Simulation summary

Compound	Space group	System	Theory	Result
Mg(0001) coating on Ta-terminated TaN(0001) (tungsten carbide type)	-	-	r2SCAN+rVV10	separation between the metal and substrate slabs 2.54 Å
Au₄GeBi₂	P2₁/m	-	HSE06	theoretical E_gap with SO coupling 0.00 eV
silver metaborate	Cc	p-type carriers	HSE06 + SOC	S (300 K, doping 1e+18 cm⁻³) 572 μV K⁻¹; S (300 K, doping 1e+19 cm⁻³) 375 μV K⁻¹; S (300 K, doping 1e+20 cm⁻³) 189 μV K⁻¹; S (300 K, doping 1e+21 cm⁻³) 43 μV K⁻¹
CsYO₂	P6₃/mmc	at 10 gigapascals	r2SCAN	Voigt–Reuss–Hill shear modulus 58.19 GPa; Young's modulus (Voigt–Reuss–Hill average) 152.0 GPa; elastic constant C11 246.2 GPa; elastic constant C12 93.51 GPa; elastic constant C13 73.31 GPa